First-principles data

| formula | symmetry | theory | result |
|---|---|---|---|
| Zn2Na2CSe | #99 | PBEsol | unit cell volume (6 atoms) 104.9 Å³; volume per atom 17.49 Å³ |
| PdKCsC2 | #156 | MACE-MPA-0 (machine-learned potential) | conventional cell volume 136.7 Å³; number of atoms in the cell 5 |
| Al4AgCuMo10 | #121 | r2SCAN | unit-cell volume (Z = 2) 488.2 Å³ |
| VSiN3 | #164 | r2SCAN | volume of the unit cell 108.6 Å³; number of atoms in the cell 10 |
| CaSb2 | Cmcm | PBEsol | cell volume 326.1 Å³; number of formula units Z 4 |
| Ni2Ru4VTi | #65 | PBEsol | unit cell volume (Z = 2) 202.7 Å³ |
| Cu4Fe | #166 | PBE | unit cell volume (hexagonal axes, Z = 3) 179.0 Å³; volume per atom 11.94 Å³ |
| monoclinic silver(I) carbonate | - | vdW-DF-C09 | volume of the conventional unit cell (Z = 2) 144.2 Å³; volume per atom 12.02 Å³ |
| MnNiFe6Co6 | Amm2 | MEAM (force field) | cell volume (Z = 2) 320.1 Å³ |
| V3GaO6 | #1 | r2SCAN+U+rVV10 | volume of the unit cell 99.90 Å³; number of formula units Z 1 |
| indium monotelluride | #187 | rVV10 | unit cell volume (Z = 4) 296.7 Å³ |
| AlTiRu | #107 | r2SCAN | unit-cell volume (Z = 2) 88.11 Å³; volume per atom 14.68 Å³ |
| Cd2SrI6 | #164 | HSE06+D3 | unit cell volume 329.0 Å³; number of formula units Z 1 |
| GaAuNi2 | #123 | LDA | cell volume (4 atoms) 49.75 Å³ |
| In4Bi3Sb | P-43m | PET-OMAD-S (machine-learned potential) | unit-cell volume 296.5 Å³; number of atoms in the cell 8 |
| gadolinium aluminate perovskite | #62 | PBE | unit-cell volume (20 atoms) 213.0 Å³ |
| ZnLi2O2 | #43 | r2SCANh | volume of the conventional unit cell (40 atoms) 386.8 Å³ |
| Mg(CH5N3)6(BH4)2 | #148 | r2SCAN+rVV10 | cell volume V (hexagonal axes) 1595 Å³; number of atoms in the cell 195; volume per atom 8.180 Å³ |
| TiRuO3 | R3c | PBE | cell volume V (hexagonal axes) 311.5 Å³; number of formula units Z 6 |
| MgLiFrPo2 | #119 | r2SCAN+rVV10 | volume of the conventional unit cell (10 atoms) 360.5 Å³ |
| EuSi2 | I41/amd | r2SCAN | unit cell volume 249.1 Å³; number of atoms in the cell 12 |
| sudovikovite (platinum diselenide) | - | r2SCAN+rVV10 | conventional cell volume (3 atoms) 63.48 Å³ |
| V2Mg2CuO8 | #14 | r2SCAN+U | unit cell volume (26 atoms) 287.8 Å³ |
| Y3Ag3SbS8 | R-3m | r2SCAN | volume of the unit cell (hexagonal axes) 1020 Å³; number of formula units Z 3; volume per atom 22.66 Å³ |
| GaIn3N4 | #156 | PBEsol | volume of the unit cell 115.7 Å³; number of atoms in the cell 8; volume per atom 14.47 Å³ |
| Zr2SnSrO6 | #146 | HSE06 | unit cell volume (hexagonal axes) 480.1 Å³; number of formula units Z 3; volume per atom 16.00 Å³ |
| Pd3Zr3Ti2HfMg3 | #35 | PET-OMat-S (machine-learned potential) | cell volume (Z = 2) 465.4 Å³ |
| Pd2NiTa | #59 | r2SCAN | cell volume V 113.8 Å³; number of atoms in the cell 8 |
| Ba6SSe3Te2 | #12 | SevenNet-l3i5 (machine-learned potential) | volume of the unit cell (Z = 2) 932.1 Å³; volume per atom 38.84 Å³ |
| SnC9Si2 | #115 | r2SCAN | volume of the conventional unit cell 103.9 Å³; number of formula units Z 1 |
| P2S3 | Pnma | rev-vdW-DF2 | unit cell volume (Z = 4) 400.1 Å³ |
| Cs3RhF6 | C2/m | r2SCAN | unit cell volume (20 atoms) 426.2 Å³; volume per atom 21.31 Å³ |